First-principles data

We ran r2SCAN on eta-W4Ni2C and found that its vibrational free energy (50 K) is 44 meV/atom, its vibrational free energy (100 K) is 41 meV/atom, its vibrational free energy (200 K) is 26 meV/atom, its vibrational free energy (298 K) is 1 meV/atom, its vibrational free energy (600 K) is -116 meV/atom and its vibrational free energy (1000 K) is -329 meV/atom.
We ran r2SCAN+rVV10 on cubic Ba4O3 (space group No. 215) and found that its vibrational free energy (50 K) is 29 meV/atom, its vibrational free energy (100 K) is 23 meV/atom, its vibrational free energy (200 K) is -1 meV/atom, its vibrational free energy (298 K) is -35 meV/atom, its vibrational free energy (600 K) is -183 meV/atom and its vibrational free energy (1000 K) is -439 meV/atom.
We ran r2SCAN+U on orthorhombic ZnFeGaO4 (space group No. 74) and found that its vibrational free energy (50 K) is 67 meV/atom, its vibrational free energy (100 K) is 66 meV/atom, its vibrational free energy (200 K) is 58 meV/atom, its vibrational free energy (298 K) is 44 meV/atom, its vibrational free energy (600 K) is -38 meV/atom and its vibrational free energy (1000 K) is -201 meV/atom.
When rhombohedral SrHf4(AsO4)6 (space group No. 148) is calculated with r2SCAN, the vibrational free energy (50 K) is 73 meV/atom, the vibrational free energy (100 K) is 71 meV/atom, the vibrational free energy (200 K) is 60 meV/atom, the vibrational free energy (298 K) is 42 meV/atom, the vibrational free energy (600 K) is -48 meV/atom and the vibrational free energy (1000 K) is -222 meV/atom.